Computed values

rubidium iron thallium fluoride (RbFeTlF6) in No. 74; PBE+U; volume of the conventional unit cell (Z = 4) 644.4 Å³
barium tin sulfide (BaSn2S3) in No. 164; DFT-r2SCAN; volume of the unit cell 165.1 Å³; number of atoms in the cell 6
cobalt iron selenide (Co3FeSe4) in No. 8; DFT-r2SCAN; conventional cell volume 336.6 Å³; number of atoms in the cell 16
Wadsley–Roth Nb12WO33; DFT-PBEsol; volume of the conventional unit cell 1269 Å³; number of atoms in the cell 92